Simulation summary

orthorhombic LiCaP in Pnma, No. 62 | HSE06+D3 | unit cell volume (Z = 4) 211.0 Å³
rhombohedral BaLa2Ru in R3m, No. 160 | MACE-MPA-0 (machine-learned potential) | conventional cell volume (hexagonal axes, 12 atoms) 474.2 Å³